Calculations on ordered Mg<sub>0.5</sub>Zn<sub>0.5</sub>Rh<sub>2</sub>Al (P4/mmm, tetragonal) with r²SCAN yield a volume of the conventional unit cell of 107.8 Å³, a number of atoms in the cell of 8 and a volume per atom of 13.48 Å³.
Calculations on Al<sub>3</sub>Ni<sub>2</sub>CoZr<sub>3</sub> (P-62m, hexagonal) with vdW-DF3-opt2 yield a volume of the unit cell of 140.9 Å³, a number of atoms in the cell of 9 and a volume per atom of 15.66 Å³.
Calculations on GaInSe<sub>2</sub> (P-3m1, trigonal) with PET-OMat-S+D3(BJ) (machine-learned potential) yield a cell volume V of 216.0 Å³ and a number of formula units Z of 2.
Calculations on V<sub>4</sub>Mn<sub>3</sub>Ni<sub>3</sub>O<sub>16</sub> (C2, monoclinic) with r2SCAN+U yield a unit cell volume (Z = 2) of 585.5 Å³.
Calculations on Pt<sub>2</sub>Ta<sub>5</sub> (I4/mmm, tetragonal) with HSE yield a cell volume of 242.2 Å³ and a number of atoms in the cell of 14.
Calculations on Pt<sub>6</sub>PdSb<sub>2</sub> (Immm, orthorhombic) with r²SCAN yield a unit cell volume (18 atoms) of 313.6 Å³.
Calculations on Pd<sub>6</sub>NbLi (P4/mmm, tetragonal) with r²SCAN yield a unit-cell volume of 119.0 Å³ and a number of formula units Z of 1.
Calculations on MnBr2 (P-3m1) with r2SCAN0 yield a unit cell volume of 85.32 Å³ and a number of formula units Z of 1.